Crystal & Space group & System & Method & Remark & Result \\
\hline
cubic Zn2AuHf & Fm-3m & - & MACE-MPA-0 (machine-learned potential) & - & formation energy per atom -0.22 eV atom⁻¹ \\
tetragonal Ga2Ru4MnCr & P4/mmm & - & r2SCAN meta-GGA & - & electric field gradient Vzz at Cr 1.31 ×10²¹ V/m²; asymmetry parameter η of the Cr EFG tensor 0.35; modulus of the chromium nuclear quadrupole coupling e²Qq/h 4.77 MHz; position of the highest-frequency peak in the chromium NQR spectrum 2.43 MHz; electric field gradient Vzz at Mn -0.26 ×10²¹ V/m²; asymmetry parameter η of the Mn EFG tensor 0.53 \\
KLiYF5 & P21/c & - & HSE06 hybrid DFT & - & theoretical minimum vertical gap between the valence and conduction bands 9.44 eV; theoretical band gap including spin-orbit coupling 9.44 eV \\
rhombohedral AgInSe2 (AISe) & R3m & - & r2SCAN+SOC & The undoped crystal's own electrons and holes change the coefficient by 10 μV/K or more up to 10²⁰ per cm³ at 300 K, up to 10²¹ at 600 K and up to 10²¹ at 900 K, and the second set's often at heavier doping and lower temperature too. Those values, of which some even have their sign reversed, hang on the overlap, and on giving electrons and holes the same relaxation time. r2SCAN can close a real gap. HSE06 gives these bands no gap & undoped Seebeck coefficient at 300 K in the density-of-states scattering model -49 μV/K; undoped Seebeck coefficient at 600 K in the density-of-states scattering model -81 μV/K; undoped Seebeck coefficient at 900 K in the density-of-states scattering model -80 μV/K \\
tetragonal Cu2WScC & I4/mmm & - & r2SCAN meta-GGA & - & crystallographic density Dx 9.21 g cm⁻³; E_compound − E_competing phases 241 meV/atom; cohesive energy (E_coh) 5.54 eV atom⁻¹; electronic density of states at the Fermi level N(EF) 0.32 per eV per atom \\
tetragonal Tl3AuTi4 & P4/mmm & - & rev-vdW-DF2 & - & near-Fermi-level density of states (DOS, window half-width ≈ 0.2 eV) 0.938 states/eV per atom \\
La4AsSeS2 & P2/m & - & r2SCAN+rVV10 & - & imaginary part of the dielectric constant due to interband transitions at 3 eV 4.2; imaginary part of the dielectric constant due to interband transitions at 5 eV 5.3 \\
orthorhombic Pt2PdSr2 & Immm & - & r2SCAN meta-GGA & - & plasma frequency along the a axis 3.8 eV; Drude plasma frequency along b 3.4 eV; plasma frequency ωp along c 2.5 eV \\
CaGa2Te4 & I422 & - & r2SCAN+rVV10 and r2SCAN & signs depend on the cell's orientation & piezoelectric coefficient d14 -1.4 pC/N \\
tetragonal SnAl2Ti5 & I4/mmm & - & r2SCAN meta-GGA & - & imaginary part of the dielectric constant due to interband transitions at 0.5 eV 66; imaginary part of the dielectric constant due to interband transitions at 0.75 eV 56; imaginary part of the dielectric constant due to interband transitions at 1 eV 42; imaginary part of the dielectric constant due to interband transitions at 1.25 eV 33; imaginary part of the dielectric constant due to interband transitions at 1.5 eV 29; imaginary part of the dielectric constant due to interband transitions at 2 eV 17 \\
tetragonal Be4HgS5 & I-4m2 & - & DFT (PBEsol) & - & lowest q = 0 optical phonon frequency ν_opt (minus sign if imaginary) 34.27 1/cm; direction-averaged optical dielectric constant 6.240; direction-averaged n(0) 2.498; ne − no 0.054 \\
Al0.42Si0.36Hf0.22O1.28N0.34 glass & - & - & r2SCAN+rVV10 & a learned potential made the glass & optical relative permittivity ε_opt 3.33; static dielectric constant κ 9.70 \\
BeCdSi2P4 & I-4 & - & r2SCAN+SOC & - & intrinsic Seebeck coefficient along the a axis at 900 K -73 μV/K; thermoelectric power of the undoped crystal parallel to the c axis at 900 K -229 μV/K \\
trigonal AlSBr & P3m1 & - & r2SCAN+rVV10 & - & cell volume per atom 21.9 Å3/atom \\
tetragonal AlRh6Zr & P4/mmm & +2% equibiaxial strain in (001) & DFT (PBEsol) & - & near-Fermi-level density of states (DOS, window half-width ≈ 0.2 eV) 0.805 states/eV per atom; energy relative to the unstrained structure 9.619 meV/atom; ⟨σ∥⟩ (tension positive) 5.389 GPa \\
monoclinic PaMn2YO8 & C2 & - & r2SCAN+U & - & hole effective mass perpendicular to the ab plane 1.5 m₀; a-axis hole mass mh,a 5.2 m₀; hole eff. mass (b direction) 9.8 m₀ \\